FeBi3O7 (space group #4) was studied in r²SCAN+U shifted to the HSE06 gap, where its principal refractive index at 589 nm (axis inclined 49° to c) equals 2.65, its refractive index along the b axis at 589 nm equals 2.72 and its refractive index at 589 nm in a direction 32° from the a axis equals 2.87.

Within MACE-MPA-0+D3(BJ) (machine-learned potential), Si2ZrTiO8 (space group Cmm2) is found to have a mean atomic volume of 10 Å³/atom.

VAg3O4 (space group #15) was studied in B3LYP, where its E_f equals -1.3 eV atom⁻¹.

RhCo2Mo (space group #40) was studied in DFT (r2SCAN), where its Mo 4d contribution to N(E_F) in states per eV per Mo atom equals 0.54, its Co 3d contribution to N(E_F) in states per eV per Co atom equals 0.57 and its Rh 4d contribution to N(E_F) in states per eV per Rh atom equals 0.47.

Pt4Sr2Si3 (space group #119) (ε_biax = -2% in the (100) plane) was studied in MACE-MPA-0 (machine-learned potential), where its strain energy E_s equals 9.233 meV per atom and its average in-plane stress (tensile positive) equals -3.861 GPa.

Within DFT (r2SCAN), OsBiBa2O6 (space group #148) is found to have an electron effective mass of 1.10 m_e.

Within hybrid DFT (HSE06), Mn3Ta2Si (space group #166) (remark: doubtful) is found to have a lowest ω_opt(Γ) (< 0 if imaginary) of 79.70 cm^-1.

Within hybrid DFT (HSE06), a Ca-on-Ru substitution (Ca_Ru) in FeSi-type RuSi (space group #198) (site fraction 1/16) (remark: doubtful: it includes the strain energy of another functional's geometry) is found to have a substitution energy of 3.6 eV.